formula; space group; system; method; lowest optical phonon at the zone centre (negative if imaginary) [cm⁻¹]
Ba₂Au₃Ge; #25; -; HSE06; 46.59
InGaAl2Sb3As; Cm; -; r²SCAN; 62.47
Rh₂ZnGe; #123; -; PET-MAD-S 1.6 (machine-learned potential); 102.6
LiNi₂As₂; #139; -; PET-OMat-S (machine-learned potential); 76.42
Bi₂SSeTe; #11; -; PET-OMat-S+D3(BJ) (machine-learned potential); 40.19
Ti₂Te; #194; -; PBEsol; 74.79
Nb₂WMo; #12; -; PET-MAD-S 1.6 (machine-learned potential); 127.8
Zr₂PdZn₂; #127; -; PBEsol; 34.94
Zr2TaC2N; P3m1; -; PBEsol; 106.0
Ba2AuAs; Fm-3m; on the lattice of Ba2AuSb; PBEsol; 41.59
Ca₂BiBr; #166; +2% uniaxial strain along [0001], other dimensions held; r²SCAN; 32.17
NbRuAl; Cmcm; -; MACE-MPA-0 (machine-learned potential); 84.94